SrPdSi₂ (space group Cmcm, orthorhombic) | r2SCAN | C11 122 GPa | C12 54.2 GPa | C13 52.9 GPa | C22 138 GPa | C23 80.5 GPa | C33 140 GPa
BaAg₆In₄ (space group P6̄, hexagonal) | r2SCAN | C11 83.6 GPa | C12 62.9 GPa | C13 44.1 GPa | C33 103 GPa | C44 24.2 GPa
Ca₅YSe₆ (space group C2/m, monoclinic) | r2SCAN+rVV10 | C44 50.6 GPa | C55 50.2 GPa | C66 40.2 GPa | C15 -14.1 GPa | C25 14.6 GPa | C35 0.2 GPa
TiCr2Mn (space group F-43m) | r2SCAN | C11 222 GPa | C12 34.6 GPa | C44 53.6 GPa
LaTaO₄ (space group C2/c, monoclinic) | r2SCAN | C11 248 GPa | C12 68.5 GPa | C13 117 GPa | C22 186 GPa | C23 102 GPa | C33 255 GPa
YCu₂Sn (space group P6₃/mmc, hexagonal) | r2SCAN | C11 166 GPa | C12 76.8 GPa | C13 67.6 GPa | C33 113 GPa | C44 46.9 GPa
C8H9N3O2S2 (space group P-1) | r2SCAN+rVV10 | C24 2.9 GPa | C25 3.7 GPa | C26 5.0 GPa | C34 0.4 GPa | C35 4.3 GPa | C36 2.6 GPa
W₂Mo₉ (space group C2/m, monoclinic) | r2SCAN | C44 113 GPa | C55 133 GPa | C66 114 GPa | C15 -24.6 GPa | C25 -0.9 GPa | C35 26.1 GPa
ordered Rb₀.₂₅Na₀.₇₅Li₃SiO₄ (space group I4/m, tetragonal) | r2SCAN | C16 0.1 GPa
Fe₃Al₅ (space group P4/mmm, tetragonal) | r2SCAN | C11 225 GPa | C12 63.7 GPa | C13 81.8 GPa | C33 217 GPa | C44 145 GPa | C66 117 GPa
Zr₆MnBi₂ (space group P6̄2m, hexagonal) | r2SCAN | C11 174 GPa | C12 82.0 GPa | C13 70.8 GPa | C33 119 GPa | C44 70.1 GPa
tetragonal PdF₂ | r2SCAN | C11 101 GPa | C12 95.8 GPa | C13 90.4 GPa | C33 165 GPa | C44 18.0 GPa | C66 81.6 GPa